r2SCAN with HSE06 band edges run on orthorhombic Mg8B5N10I (space group Imma), Vac_{N}, Wyckoff site 16j, x = 0.14, y = 0.04, z = 0.65, optimal growth conditions for forming the defect (remark: further charges may be stable) finished: formation energy with Fermi level in mid gap = 1.04 eV
DFT-r2SCAN run on YCrO3 (space group Pnma) (remark: not the ground state) finished: calculated band gap = 2.03 eV
DFT-r2SCAN run on rhombohedral Sc3Fe7Al2 (space group R-3m) finished: magnetisation = 0.83 T, spin polarisation at Fermi level = -29 %
rev-vdW-DF2 run on rhombohedral Na3Sn2ClF6 (space group R-3c) finished: calculated least direct gap = 3.44 eV
HSEsol run on rock-salt YS (space group Fm-3m) finished: bulk modulus = 108 GPa; vs lab value: bulk modulus = 96.95 GPa
HLE17 run on monoclinic Ba2Cu2SSe2 (space group C2/m) finished: electron effective mass = 0.63 electron masses
DFT-r2SCAN run on Sr2Cu4AlSi3 (space group P-4m2) finished: formation energy = -0.33 eV per atom
DFT-r2SCAN run on tetragonal YScPd2 (space group P4/mmm) finished: interband ε2 (0.5 eV) = 11, interband ε2 (0.75 eV) = 6.0, interband ε2 (1 eV) = 10, interband ε2 (1.25 eV) = 13, interband ε2 (1.5 eV) = 11, interband ε2 (2 eV) = 6.3
DFT-r2SCAN run on orthorhombic Ag4Au8Sb (space group Pmm2) finished: electrons per atom (filled shells, Ag 4d) = 9.9, band centre from the Fermi level (filled shells, Ag 4d) = -4.55 eV, electrons per atom (filled shells, Au 5d) = 9.8, band centre from the Fermi level (filled shells, Au 5d) = -4.23 eV, electrons per atom (filled shells, Sb 5s) = 1.8, band centre from the Fermi level (filled shells, Sb 5s) = -9.37 eV
DFT-r2SCAN run on orthorhombic Na3Lu(CO3)3 (space group Ama2) finished: electrons per atom (filled shells, O 2p) = 4.8, band centre from the valence band top (filled shells, O 2p) = -3.05 eV
DFT-r2SCAN run on tetragonal CrNi6Pd (space group P4/mmm) finished: magnetisation = 0.43 T, spin polarisation at Fermi level = -49 %
v2-sregTM run on tetragonal VW4Ge3 (space group I4/mcm) (remark: doubtful: the average over energy may be far from the value at the Fermi level itself, and can even change the other way) finished: density of states within about 0.4 eV of the Fermi level = 0.528 states/eV per atom